DFT results

crystal, symmetry, system, observed, theory, remark, result
Ag3Au4Ge, No. 139, -, -, r²SCAN, -, principal component of the electric field gradient at the germanium site 2.63 ×10²¹ V/m²; germanium electric field gradient (EFG) asymmetry parameter 0.06; Ge quadrupolar coupling constant CQ (absolute value) 12.5 MHz; highest nuclear quadrupole resonance frequency of germanium 2.08 MHz
Ni2Ga3/AlGaAs2(001), -, -, -, r²SCAN, -, areal energy density of the interface 1.08 J/m²
SrHfWO6, No. 163, -, -, r²SCAN, -, mean atoms-in-molecules (AIM) charge on Sr 1.72 e; mean atoms-in-molecules (AIM) charge on Hf 2.70 e; mean atoms-in-molecules (AIM) charge on W 3.15 e; mean atoms-in-molecules (AIM) charge on O -1.26 e
RaZnAm2S5, I4/mcm, -, -, r²SCAN, -, band center ε_3p − EF of occupied S states -2.42 eV
KPuSe2, No. 166, -, -, r2SCAN+rVV10, -, magnitude of ms(Pu) with SOC 4.66 μB; total ms (with SOC) 4.85 μB per formula unit
Ba2YNbO6, No. 12, -, -, r²SCAN, -, principal component of the electric field gradient at the niobium site 0.31 ×10²¹ V/m²; niobium electric field gradient (EFG) asymmetry parameter 0.65; Nb quadrupolar coupling constant CQ (absolute value) 2.40 MHz; highest nuclear quadrupole resonance frequency of niobium 0.386 MHz
SiO2, No. 179, -, "SiO2 (amorphous): electron mass = 0.5 m_e (film, tunnelling effective mass, thermally grown thin oxide, Fowler-Nordheim tunnelling)", r²SCAN, -, electron effective mass in the ab plane 0.63 m_0; electron effective mass along c 0.62 m_0
K2AgSb, No. 63, H in an interstitial position (H_{i}), -, "the study of a defect (r2SCAN+rVV10, against HSE06's band edges)", -, "energy of formation of the defect with the Fermi energy at the gap centre, in the growth limit that favours it 1.47 eV; formation energy of H_i⁺ at the VBM 0.63 eV"
V/BeTe(110), -, -, -, r²SCAN, -, areal energy density of the interface 1.05 J/m²
CaMn3O(PO4)3, No. 11, -, -, r2SCAN+U, -, volume scaling exponent of the magnetic moment 0.05; bulk modulus under hydrostatic loading 71.4 GPa
ThNi2Si2, No. 139, "(112) surface plane, no spin", -, r²SCAN, -, γ_surf 1.8 J/m²
Ba5Bi3, No. 193, at 300 K, -, r2SCAN+rVV10, -, median mean free path of heat-carrying phonons 4.0 nm; median velocity of the phonons responsible for heat conduction 0.99 km/s; median heat-carrier lifetime 4.3 ps
Y3Ag4Zn2, No. 12, -, -, r²SCAN, -, principal component of the electric field gradient at the zinc site 8.34 ×10²¹ V/m²; zinc electric field gradient (EFG) asymmetry parameter 0.10; Zn quadrupolar coupling constant CQ (absolute value) 24.6 MHz; highest nuclear quadrupole resonance frequency of zinc 7.37 MHz
Na2ScPuO6, No. 148, -, -, r2SCAN+U, -, calculated band gap Eg 2.1 eV
C16H4I4P4, No. 2, at 1.5 GPa, -, HSE12s, -, calculated band gap Eg 1.4 eV
akimotoite (MgSiO3), R-3, +1.5% biaxial strain in the (11-20) plane, unstrained MgSiO3 (phase not stated): refractive index = 1.65 (at 589 nm), HSE06, -, strong optical absorption onset E_onset at 10 μm⁻¹ 8.589 eV; reflectivity R(λ = 589 nm) 6.167 %; optical constant n at 589 nm 1.661; imaginary refractive index (589 nm) 0.000; optical constant n at 193 nm 1.784; imaginary refractive index (193 nm) 0.000
Er2Mo2C3, No. 12, n-type carriers, -, r2SCAN with spin–orbit coupling, "The undoped crystal's own electrons and holes change the coefficient by 10 μV/K or more up to 10²⁰ per cm³ at 300 K, up to 10²¹ at 600 K and up to 10²¹ at 900 K, and the second set's often at heavier doping and lower temperature too. Those values hang on the overlap, and on giving electrons and holes the same relaxation time. r2SCAN can close a real gap", Seebeck coefficient at 600 K and a carrier concentration of 1e+18 cm⁻³ -15 uV/K; Seebeck coefficient at 600 K and a carrier concentration of 1e+19 cm⁻³ -15 uV/K; Seebeck coefficient at 600 K and a carrier concentration of 1e+20 cm⁻³ -15 uV/K; Seebeck coefficient at 600 K and a carrier concentration of 1e+21 cm⁻³ -18 uV/K
ordered Cd0.75Zn0.25S0.5Te0.5, No. 160, -1% biaxial strain in the (0001) plane, -, PBEsol, -, cell volume per atom 27 Å³/atom
Zn6Ga, No. 148, -, -, r²SCAN, -, Ga quadrupolar coupling constant CQ (absolute value) 14.5 MHz; highest nuclear quadrupole resonance frequency of gallium 7.26 MHz
Ra2PdO4, No. 139, -, -, r²SCAN, -, plasma frequency ωp 3.55 eV; Fermi-surface rms average of vF 3.96 ×10⁵ m/s; ρλ 19.0 ×10⁻¹⁶ Ω m²; min. plasma freq. 0.58 eV; Drude plasma energy (maximum over directions) 4.33 eV; product of resistivity and electron mean free path along the most favourable axis 13.0 ×10⁻¹⁶ Ω m²
BiInTe, Pnma, -, -, r2SCAN+rVV10, -, B/G ratio 1.69; longitudinal wave velocity 2.48 km/s; transverse sound velocity 1.43 km/s; Debye-averaged speed of sound 1.59 km/s; Debye characteristic temperature 145 K; lower limit of lattice thermal conductivity 0.28 W/m-K
Rb2AgPS4, No. 2, -, -, r2SCAN+rVV10, -, ΔE_hull 0.0 meV per atom; E_coh per atom 3.48 eV/atom; ρ_calc 3.41 g/cm³
Fm-3m SrF2(110)/F-43m ZnSe(110) interface, -, -, -, r2SCAN+rVV10, -, ideal work of separation 0.647 J/m²; shortest interatomic distance across the interface 2.07 Å; dipole-induced potential shift at the interface -2.36 eV
CaTiN2, R-3m, -, -, PBEsol, -, average DOS within approximately ±0.2 eV of the Fermi level 0.031 states/eV per atom; Hill-averaged shear modulus GH 143.0 GPa; E_VRH 343.6 GPa; C11 377.6 GPa; C12 99.77 GPa; C13 88.91 GPa